Computed values

1. tetragonal Ta4CoSi(1 0 0) (I422), thickness t = 12.2 Å: PBEsol+DMFT electronic heat capacity coefficient γ 13.002 mJ/(mol K²)
2. tetragonal Ti2Co2Rh2ZnAl (P-4m2): r2SCAN energy above hull 33 meV/atom, cohesive energy 5.04 eV/atom, states at Fermi level 0.31 per eV per atom, unenhanced Sommerfeld coefficient 5.92 mJ/(mol K²), density 8.06 g/cm³
3. BaCu2SnSeS3 (P1): r2SCAN+rVV10 vibrational entropy (50 K) 48.8 J/(mol K), vibrational entropy (100 K) 119.2 J/(mol K), vibrational entropy (200 K) 225.6 J/(mol K), vibrational entropy (298 K) 296.8 J/(mol K), vibrational entropy (600 K) 431.2 J/(mol K), vibrational entropy (1000 K) 532.0 J/(mol K)
4. orthorhombic Zr3Nb3Ir2 (Pmm2): PBEsol+DMFT electronic heat capacity coefficient γ 14.104 mJ/(mol K²)